Simulation summary

[PBEsol] YMn2Ge2 (space group I4/mmm): volume of the unit cell = 161.1 Å³, number of atoms in the cell = 10
[r2SCAN] Mn7Ga (space group Im-3m): cell volume = 236.6 Å³, number of atoms in the cell = 16, volume per atom = 14.79 Å³
[PBEsol] Cu5As (space group R32): unit cell volume (hexagonal axes) = 220.6 Å³, number of atoms in the cell = 18
[MS-PBEl] RuRh2Al3 (space group P4/mmm): cell volume V (Z = 1) = 79.65 Å³
[PBE] WMo (space group Cmmm): volume of the unit cell = 63.75 Å³, number of formula units Z = 2
[MACE-MPA-0 (machine-learned potential)] Hf2TiMnAl3 (space group P6mm): volume of the conventional unit cell = 120.0 Å³, number of formula units Z = 1
[r2SCAN] Zr3PtCu2Al3 (space group P-62m): unit cell volume (9 atoms) = 152.4 Å³, volume per atom = 16.94 Å³
[PBEsol] HfZr5Al2N2 (space group Amm2): conventional cell volume = 339.4 Å³, number of formula units Z = 2, volume per atom = 16.97 Å³
[rSCAN] rock-salt ScSe: unit cell volume = 162.4 Å³, number of atoms in the cell = 8, volume per atom = 20.30 Å³
[PBEsol] YCoGa5 (space group P4/mmm): cell volume V (Z = 1) = 116.3 Å³
[r2SCAN] Li2Pd3Pb3 (space group P6_3/mcm): volume of the conventional unit cell (16 atoms) = 317.3 Å³
[LAK] BaTiO3 (space group Amm2): unit cell volume (Z = 2) = 134.7 Å³
[r2SCAN] NaGdTi2O6 (space group Pmn21): unit cell volume = 222.4 Å³, number of formula units Z = 2
[PET-OMat-S (machine-learned potential)] PrOBr (space group P4/nmm): unit cell volume (6 atoms) = 145.2 Å³
[r2SCAN] Ba2La3Si3O12F (space group P6_3/m): unit-cell volume = 632.5 Å³, number of atoms in the cell = 42
[rVV10] LaY3O4Br2I2 (space group I4mm): volume of the unit cell (Z = 2) = 550.9 Å³
[PBE] LiSr3NbO6 (space group R-3c): cell volume V (hexagonal axes, 66 atoms) = 950.0 Å³
[r²SCAN+D3(BJ)] ScMoB2 (space group Amm2): cell volume (8 atoms) = 89.93 Å³, volume per atom = 11.24 Å³
[r2SCAN] Ta2GaC (space group R3m): unit cell volume (hexagonal axes) = 169.7 Å³, number of formula units Z = 3
[PBEsol] TaPO (space group P2_1/c) (remark: doubtful: it relaxed to a cell whose proportions differ from the given one's by over 8%): volume of the unit cell (12 atoms) = 167.7 Å³, volume per atom = 13.97 Å³
[optB88-vdW] Au2Ag8InSn (space group Cm): cell volume = 454.7 Å³, number of formula units Z = 2
[r2SCAN] TaVB3 (space group Cmcm): cell volume = 182.0 Å³, number of formula units Z = 4, volume per atom = 9.100 Å³
[HSE06] α-BaZn2As2 (space group Pnma): unit cell volume = 468.2 Å³, number of atoms in the cell = 20
[PBE] hcp Ta (space group P6_3/mmc): unit cell volume (2 atoms) = 37.45 Å³, volume per atom = 18.72 Å³